CoAg (space group No. 129) by GGA-PBE → C12 76.11 GPa, C13 106.1 GPa, C33 148.1 GPa, C44 59.15 GPa, largest atomic spin magnetic moment 1.748 Bohr magnetons, Drude ħω_p (rms average over x, y and z) 6.152 eV